Simulation summary

DFT (r2SCAN) run on MoCoP (P-62m) finished: Curie transition temperature = 15 K, magnetic ordering temperature in the mean-field approximation = 29 K, Curie-Weiss temperature θCW = 29 K, total magnon bandwidth W_mag = 121 meV
r2SCAN with the coupling to phonons run on Cu2GeSb (P-6m2) finished: r2SCAN Sommerfeld coefficient = 5.12 mJ/(mol K²)
DFT (r2SCAN) run on tetragonal Y2Hf2O5S2 (I4/mmm) finished: modulus of rigidity (G) = 58.4 GPa, modulus of elasticity in tension = 154 GPa, ν = 0.32, calculated density = 6.23 g cm⁻³, B = 142 GPa, universal anisotropy index A^U = 0.73
r2SCAN+rVV10 run on rhombohedral Ba3DyInS6 (R-3c) finished: In–S nearest-neighbor distance = 2.63 Å, Dy–S nearest-neighbor distance = 2.76 Å, Ba–S nearest-neighbor distance = 3.16 Å
hybrid DFT (HSE06) run on orthorhombic VO (vanadium monoxide) (Pmmn), temperature: 300 finished: four-phonon scattering fraction for heat-carrying phonons at 300 K (BTE, HSE06) = 6.0 %, phonon mean-free-path at a normalised accumulated thermal conductivity of 0.5 at 300 K (Peierls–Boltzmann equation, HSE06) = 64.8 nm
r2SCAN+D3(BJ)-ATM run on rhombohedral CAsO3 (R-3m) finished: mean atomic volume = 11.3 Å³ per atom
DFT (r2SCAN) run on ZrNbO4F (P2221) (remark: without LO-TO splitting) finished: maximum zone-center phonon frequency (no LO-TO splitting) = 894 cm⁻¹
OFR2 run on monoclinic KTe3 (C2/m) (remark: doubtful: it includes the strain energy of another functional's geometry) finished: ΔHf = -0.42 eV atom⁻¹
r2SCAN + SOC run on BaSb2F12 (P-1), holes (remark: The holes are so heavy that they may hop rather than move in bands, which the calculation assumes) finished: S (300 K, doping 1e+18 cm⁻³) = 836 uV/K, S (300 K, doping 1e+19 cm⁻³) = 637 uV/K, S (300 K, doping 1e+20 cm⁻³) = 439 uV/K, S (300 K, doping 1e+21 cm⁻³) = 240 uV/K
DFT (r2SCAN) run on monoclinic Li2CuPdO4 (P2/m) finished: Cu–O nearest-neighbor distance = 1.95 Å, Pd–O nearest-neighbor distance = 2.01 Å, Li–O nearest-neighbor distance = 2.06 Å
r2SCAN shifted to the HSE06 gap + SOC run on triclinic Na5Bi(P2O7)2 (P-1) finished: RI at 589 nm (vibration direction 17° from b) = 1.66, n(589 nm) at 36° from the a axis = 1.68, refractive index n for 589 nm light polarised almost normal to the a–b plane = 1.69
r2SCAN+rVV10 with HSE06 band edges run on monoclinic Si2SeS3 (Cm), point defect Al_Si (remark: further charges may be stable) finished: charge-state transition level (0/-1) referenced to the VBM = 1.24 eV, charge-state transition level (0/-1) under the CBM = 2.25 eV